YNi4GaAl2 (R-3m, No. 166), (11-20) slab, t_film = 8.0 Å by DFT (LDA) → calculated bandgap 0.00 eV
Pn-3m SiC2N4(110) on top of F-43m SiGe(110) by r2SCAN+rVV10 with HSE06 band edges → VBO (film relative to the substrate) -2.47 eV, CBO (film relative to the substrate) 2.09 eV
Mg5CoO6 (C2/m, No. 12), at a temperature of 600 K by r2SCAN+U → median MFP of heat-carrying phonons 27 nm, median velocity of the phonons responsible for heat conduction 5.3 km/s, τ_median of heat-conducting phonons 4.5 ps
In3Bi (I4/mmm, No. 139) by hybrid DFT (HSE06) → calculated bandgap 0.00 eV
Im-3m Cr(110) on top of C2/m As2Te3(001) by r2SCAN+rVV10 → shortest nearest-neighbor distance across the interface 2.51 angstrom, interface dipole potential step ΔV 0.87 eV
Y2Ge2O7 (C2/m), +2% biaxial strain in the (001) plane by DFT (PBEsol) (remark: doubtful: two programs disagree under PBEsol) → lowest Γ-point phonon frequency excluding acoustic modes (imaginary reported as negative) 18.75 cm-1
Ga3AlAs3Sb (Amm2, No. 38) by DFT (PBEsol) → lowest Γ-point phonon frequency excluding acoustic modes (imaginary reported as negative) 44.63 cm-1
LaNi2Ir (R3m, No. 160) by DFT (r2SCAN) → perceptual lightness L* 79, CIELAB a* 3, colour coordinate b* 4, metric chroma C*ab 5
MoMnSb (F-43m, No. 216) by DFT (r2SCAN) → net magnetic moment μ 0.00 Bohr magnetons per atom
Zr6CO (R32, No. 155) by DFT (r2SCAN) → ε2 at 0.5 eV excluding the intraband (Drude) term 56, ε2 at 0.75 eV excluding the intraband (Drude) term 46, ε2 at 1 eV excluding the intraband (Drude) term 33, ε2 at 1.25 eV excluding the intraband (Drude) term 29, ε2 at 1.5 eV excluding the intraband (Drude) term 25, ε2 at 2 eV excluding the intraband (Drude) term 20
Sr11LaFe6Mo6O36 (P1, No. 1) by r2SCAN+U → electron band mass 2.00 m0
K2PtP2 (Cmcm, No. 63) by DFT (PBEsol) → lowest Γ-point phonon frequency excluding acoustic modes (imaginary reported as negative) 28.96 cm-1
BiCo4O8 (C2/m, No. 12) by r2SCAN+U → calculated smallest direct gap 0.94 eV, calculated band gap in the presence of spin-orbit coupling 0.83 eV
P-62m TaN(11-20) on P63/mmc BaAgSb(11-20) by r2SCAN+rVV10 → shortest nearest-neighbor distance across the interface 2.17 angstrom
BaPdSi (P-6m2) by r2SCAN+rVV10 → bulk modulus 66 GPa
Co4HfGa3 (Im-3m, No. 229) by DFT (PBEsol) → net magnetic moment μ 0.10 Bohr magnetons per atom